Computed values

## NiH2I2 (C2/m)
r2SCAN+U+rVV10 results
distance between nearest hydrogen atoms: 0.74 Å
nearest-neighbour Ni–I distance: 2.75 Å

## Sr₂CaBN₃ (P4/mmm, tetragonal), Be atom occupying a B lattice site, in the growth environment that most promotes this defect
r2SCAN with HSE06 band edges results
defect formation energy at mid-gap: -0.03 eV

## Sn₄Se₃SC₄N₄F₄ (Pm, monoclinic), ε_biax = -0.75% in the (001) plane
r2SCAN+rVV10 results
a-axis lattice constant: 7.624 Å
cell length b: 4.269 Å
unit cell dimension c: 12.33 Å
density ρ: 3.824 g/cm^3
average distance from each atom to its closest neighbor: 1.710 Å
shortest center-to-vertex distance in the F coordination polyhedron: 2.219 Å

## Sr₂Sc₂(B₂O₅)(BO₃)₂ (P1̄, triclinic)
r²SCAN results
Sr root mean square displacement (1D RMSD) at 0 K: 0.041 Å
Sc root mean square displacement (1D RMSD) at 0 K: 0.041 Å
B root mean square displacement (1D RMSD) at 0 K: 0.053 Å
O root mean square displacement (1D RMSD) at 0 K: 0.062 Å

## Sr₃In₄Ge₄ (Immm, orthorhombic)
r²SCAN results
main component V_zz of the EFG tensor at In: -4.27 ×10²¹ V/m²
In-site field-gradient asymmetry parameter: 0.05
In quadrupolar coupling magnitude: 79.6 MHz
highest pure quadrupole resonance frequency of indium: 13.3 MHz

## tetragonal BiOBr (P4/nmm)
r2SCAN0 results
remark: the highest polar mode's
TO phonon frequency at Γ: 502 1/cm

## GaV4S8 (F-43m)
rVV10 results
magnetic moment: 0.08 μB/atom
lab value: saturation moment per atom = 0.062 μB

## ScIn4GaN6 (C2/m)
HSE results
atomic volume: 11.8 Å³/atom

## LaAl₂Ge₂ (P3̄m1, trigonal)
r²SCAN results
v_F,rms: 0.69 ×10⁶ m/s
logarithmic average phonon frequency ω_log: 15 meV
Allen–Dynes root-mean-square phonon frequency ω_2: 20 meV
electron-phonon coupling constant λ times mean square phonon energy: 150 meV²
energy below which phonons contribute 50% of the EPC constant λ: 14 meV
maximum phonon energy: 38 meV

## Zr₆AuBi (Pm3̄, cubic)
r²SCAN results
atomic volume: 21.9 Å³/atom

## ordered Rb₀.₅Li₀.₅AgCl₂ (I222, orthorhombic)
r2SCAN+rVV10 results
electron DOS mass m_de: 0.51 m0
conduction-band effective DOS at 300 K: 9.3e+18 cm^-3
energy separation to the next conduction band: 2.36 eV
hole effective mass: 0.93 m0
valence-band density-of-states effective mass: 0.95 m0
valence band effective density of states N_v at 300 K: 2.3e+19 cm^-3

## alumina (Al₂O₃) (P2/c, monoclinic)
r²SCAN results
formation energy per atom: -3.27 eV atom⁻¹
lab value: Al2O3 (α, R-3c): formation enthalpy = -1669.8 kJ/mol, or -3.4613 eV/atom (298 K)

## Be₂(BO₃)(OH) (Pbca, orthorhombic)
r²SCAN results
Be root mean square displacement (1D RMSD) at 298 K: 0.074 Å
H root mean square displacement (1D RMSD) at 298 K: 0.144 Å
B root mean square displacement (1D RMSD) at 298 K: 0.069 Å
O root mean square displacement (1D RMSD) at 298 K: 0.078 Å

## C₈H₉BO₅ (P1̄, triclinic)
r²SCAN results
non-SOC r2SCAN band gap: 3.53 eV

## ordered Y₃PTe₀.₅Se₁.₅ (C2/m, monoclinic)
r²SCAN results
shear modulus G: 48.5 GPa
E: 121 GPa
Poisson's ratio (μ): 0.24
density ρ: 5.41 g/cm^3
incompressibility K: 77.9 GPa
universal elastic anisotropy index: 0.76

## lead fluorapatite (Pb₅(PO₄)₃F)
r²SCAN results
atomic volume: 15.0 Å³/atom